Simulation summary

| Crystal | Symmetry | System | Method | Volume [Å³/atom] |
|---|---|---|---|---|
| K4Na2PAs | P-6m2 | - | HSE06 | 31.6 |
| LaFeIrSi2 | F222, no. 22 | F222 atomic arrangement | GGA-PBEsol | 16.5 |
| Sr4Ag3Sn | Pmm2, no. 25 | under biaxial strain of +1% in the (001) plane | r²SCAN | 33.1 |
| Ta7Nb2 | P-3m1, no. 164 | - | r²SCAN | 18.1 |
| VMnRhIr | Pmmm, no. 47 | - | r²SCAN | 13.6 |
| SrAg2Ga | Pnma, no. 62 | - | r²SCAN | 22.6 |
| ScInN2 | C2/m, no. 12 | uniaxial strain ε = +2.4% along [001] | PET-OMat-S (machine-learned potential) | 12.4 |
| LaCu2Zn9 | I41/amd | - | r²SCAN | 15.3 |